rhombohedral SnCu$_6$ (R-3m); r2SCAN; cell volume (hexagonal axes): 272.4 Å³; number of atoms in the cell: 21
tetragonal PtTcTi$_4$B$_2$ (I4/mcm); r2SCAN; unit cell volume (Z = 4): 428.8 Å³
monoclinic Cd$_2$Cu$_2$O$_5$ (C2/c); r2SCAN; conventional cell volume: 452.2 Å³; number of formula units Z: 4; volume per atom: 12.56 Å³
trigonal Mn$_4$NbZr (P-3m1); HISS (remark: doubtful: the cells may be in different spin or electronic states, so their differences needn't come from the stated change); unit-cell volume: 219.8 Å³; number of formula units Z: 2; volume per atom: 18.32 Å³